Calculated properties

Q: What does r²SCAN give for tetragonal CaCu2Au4 (I4/mmm)?
A: The bulk elastic modulus is 114 GPa.

Task: estimate the r²SCAN result for γ-manganese tetraphosphide.
Answer: bulk elastic modulus 144 GPa

Task: estimate the r²SCAN result for Rh2IrSe6 (C2/m).
Answer: bulk elastic modulus 109 GPa

Q: What does r²SCAN give for Sc3Pt8Ga19 (P63/mmc)?
A: The bulk elastic modulus is 130 GPa.

Q: What does PBEsol give for cubic Nb3Fe3C (Fd-3m)?
A: The bulk elastic modulus is 263 GPa.

Task: estimate the r²SCAN result for monoclinic Sr3Pt2O6 (C2/c).
Answer: bulk elastic modulus 109 GPa

Q: What does r2SCAN+rVV10 give for hexagonal DyHS (P63/mmc)?
A: The bulk elastic modulus is 103 GPa.

Task: estimate the PBEsol result for triclinic PdCu4Ni2 (P-1).
Answer: bulk elastic modulus 191 GPa

Q: What does PBEsol give for rhombohedral BaAl2ZrO6 (R-3)?
A: The bulk elastic modulus is 113 GPa.

Task: estimate the r2SCAN+U result for SrCr3(P2O7)2 (P21/c).
Answer: bulk elastic modulus 62 GPa

Task: estimate the PBEsol result for trigonal CuPdTe2 (P-3m1).
Answer: bulk elastic modulus 102 GPa

Q: What does r2SCAN+rVV10 give for rhombohedral AgSn4Se8 (R-3m)?
A: The bulk elastic modulus is 40 GPa.

Q: What does r²SCAN give for tetragonal LaYInGa (P4mm)?
A: The bulk elastic modulus is 59 GPa.

Q: What does r2SCAN+rVV10 give for orthorhombic GaRhO3 (Cmc21)?
A: The bulk elastic modulus is 115 GPa.

Task: estimate the r²SCAN result for Ti2NiPd (Pm).
Answer: bulk elastic modulus 163 GPa

Task: estimate the PBEsol result for tetragonal NbW3 (P4/mmm).
Answer: bulk elastic modulus 290 GPa